Computed values

Task: estimate the r2SCAN+rVV10 result for a random alloy of Sb1.5Rh0.5Se3 (Pnma) (remark: The cell didn't keep the structure that is given, since its atoms moved up to 1.2 Å from their sites, so its values are those of a distorted form).
Answer: alloy mixing energy E_mix 11.0 meV atom⁻¹, regular solution parameter Ω 0.147 eV per shared site, crystal density 6.10 g/cm3 and excess volume relative to Vegard's law -0.6 %

Task: estimate the r2SCAN+U result for a random alloy of LaV0.25Pd0.75O3 (P21/c) (remark: The cell didn't keep the structure that is given, since it was strained by 6%, so its values are those of a distorted form).
Answer: alloy mixing energy E_mix -18.6 meV atom⁻¹, regular solution parameter Ω -0.496 eV per shared site, crystal density 6.93 g/cm3 and excess volume relative to Vegard's law 5.3 %